Simulation summary

Q: What does r²SCAN give for Cr2MnC (Pnma)?
A: The conventional cell volume is 157.9 Å³, the number of atoms in the cell is 16 and the volume per atom is 9.870 Å³.

Task: estimate the AM05 result for gallium antimonide-I.
Answer: conventional cell volume 234.0 Å³ and number of formula units Z 4